First-principles data

Within PBEsol, In2GaN3 [#164] is found to have a unit cell volume (Z = 1) of 69.08 Å³.